First-principles data

r2SCAN+D3(BJ)-ATM predicts that KReCl₆ (#148) has a unit-cell volume (hexagonal axes) of 608.3 Å³ and a number of formula units Z of 3.
PET-OMat-S (machine-learned potential) predicts that Zr₃In₂Si (#123) has a unit cell volume of 124.5 Å³ and a number of formula units Z of 1.
HSE06+D3(BJ) gives HfSnS₃Se (#6) a unit cell volume of 135.0 Å³ and a number of atoms in the cell of 6.
r2SCAN+rVV10 predicts that PtClF (P21) has a cell volume (6 atoms) of 110.6 Å³ and a volume per atom of 18.44 Å³.
PET-MAD-S 1.6 (machine-learned potential) gives TiV2MoSi8 (Pmm2) a volume of the conventional unit cell (12 atoms) of 159.1 Å³.
r2SCAN meta-GGA predicts that CsZnSb (#194) has a cell volume V (Z = 2) of 219.4 Å³ and a volume per atom of 36.56 Å³.
GGA-PBEsol gives HfMo₂N (#129) a conventional cell volume of 108.0 Å³ and a number of atoms in the cell of 8.
PET-OMAD-S (machine-learned potential) gives Na₄In₄As₃P (#1) a unit cell volume of 313.6 Å³, a number of atoms in the cell of 12 and a volume per atom of 26.13 Å³.